## Sr2CaBiO6 (space group P21/c)
r²SCAN results
magnetic moment per atom: 0.10 μB per atom

## K2CdSnO4 (space group C2)
r2SCAN+rVV10 results
magnetic moment per atom: 0.00 μB per atom

## ScHf7B8C4 (space group R3m)
r²SCAN results
magnetic moment per atom: 0.00 μB per atom

## RaGeAs2 (space group I-42d)
HSE06+D3 results
magnetic moment per atom: 0.00 μB per atom